First-principles data

Crystal	Symmetry	Functional	Volume of the conventional unit cell [Å³]	Number of atoms in the cell	Volume per atom [Å³]
Ti2VB6	P6/mmm, No. 191	DFT (r2SCAN)	74.25	9	8.250